* La2MgGa3Al4 in No. 115: r2SCAN unscreened Drude plasma energy 3.91 eV, lowest of the three principal unscreened plasma energies 3.58 eV, lowest plasmon energy 13.28 eV, quasi-static Q_LSPR (−ε1/ε2) at 633 nm 0.04, solar absorptance αs (opaque) 38 %, visible light transmittance of a 10 nm film 18 %
* Y2Te5 in No. 63: r2SCAN+rVV10 unscreened Drude plasma energy 5.64 eV, lowest of the three principal unscreened plasma energies 0.12 eV, lowest plasmon energy 2.25 eV, width of the transparency window above the plasmon 0.00 eV, solar absorptance αs (opaque) 45 %
* ScZnGa2 in No. 123: r2SCAN unscreened Drude plasma energy 5.94 eV, lowest of the three principal unscreened plasma energies 5.84 eV, lowest plasmon energy 14.39 eV, solar absorptance αs (opaque) 37 %, visible light transmittance of a 10 nm film 10 %, spectral width of the indefinite-permittivity range 0.00 eV
* BaMg2Al in Cmcm: r2SCAN unscreened Drude plasma energy 3.15 eV, lowest of the three principal unscreened plasma energies 2.84 eV, lowest plasmon energy 9.72 eV, quasi-static Q_LSPR (−ε1/ε2) at 633 nm 0.24, solar absorptance αs (opaque) 41 %, visible light transmittance of a 10 nm film 22 %